First-principles data

| Crystal | Symmetry | Functional | Strongest infrared line [cm-1] | Strongest infrared line's intensity [km/mol] | Total infrared intensity [km/mol] | Highest polar longitudinal frequency [cm-1] | experimental value |
|---|---|---|---|---|---|---|---|
| NaScS2 | R-3m | DFT-r2SCAN | 224 | 1787 | 2141 | 386 | - |
| lanthanum dititanate (La2Ti2O7) | C2/m | DFT-r2SCAN | 643 | 3620 | 13383 | 901 | - |
| RbCu2I3 | Cmcm | r2SCAN+rVV10 and r2SCAN | 143 | 49.4 | 217 | 182 | - |
| Mg7N6Si | Ibam | DFT-r2SCAN | 481 | 1923 | 13469 | 921 | - |
| B7Fe3O14 | Cc | r2SCAN+U and HSE06 | 884 | 2320 | 21717 | 1433 | - |
| As2K2Pd | Cmcm | r2SCAN+rVV10 and r2SCAN | 283 | 73.5 | 447 | 291 | - |
| FeN2F2 | C2/m | r2SCAN+rVV10 and HSE06 | 321 | 306 | 664 | 455 | - |
| As2GaIn | I-42d | r2SCAN+rVV10 and r2SCAN | 251 | 298 | 819 | 275 | Ga0.5In0.5As (alloy, F-43m): zone-centre LO phonon = 33.8 meV (film, 300 K, GaAs-like mode, infrared reflection) |
| Bi2K4Zn | C2221 | r2SCAN+rVV10 and r2SCAN | 254 | 155 | 602 | 261 | - |
| KNaTiO3 | C2/c | DFT-r2SCAN | 359 | 1157 | 3818 | 866 | - |
| CdMgS2 | Cm | DFT-r2SCAN | 331 | 207 | 1309 | 394 | - |
| BO6Sc3 | Cmc21 | DFT-r2SCAN | 855 | 1125 | 10654 | 982 | - |